Calculated properties

formula & symmetry & method & remark & result \\
\hline
(C4H4N2)(C4H4O4) & P-1, No. 2 & r2SCAN+rVV10 & - & effective electron mass at 14° to the [011] direction 1.4 m_e; effective electron mass at 19° to the [1−10] direction 3.1 m_e; effective electron mass at 14° to the [11−1] direction 4.4 m_e \\
R32 Ni3Se2(10-11) on F-43m SiC(110) & - & r2SCAN+rVV10 with HSE06 band edges & this method failed a lab check: a barrier's change between two metals on one substrate & n-SBH 0.439 eV; p-SBH 1.79 eV \\
In3AlP3As & Amm2 & SevenNet-0 (machine-learned potential) & - & V/N 25.6 Å³/atom \\
SrCu2S2 & I41/amd & DFT-r2SCAN & - & conduction-band effective mass 0.46 m_e \\